Computed values

VNi$_6$Sn (P4/mmm, no. 123)
functional: r2SCAN
reflectance (450 nm): 64 %
reflectance (550 nm): 69 %
reflectance (633 nm): 67 %
reflectance (650 nm): 68 %